Compound & Space group & Case & Method & Minimum of the magnetic-ion character at the VBM and at the CBM (DMFT, 0 if gapless or if the gap is set by a wide band) [%] \\
\hline
CaLaNi & Pnma & double counting: fixed, bands: r2scan, kelvin: 600 & r2SCAN+DMFT at 600 K with a fixed double counting & 0.00 \\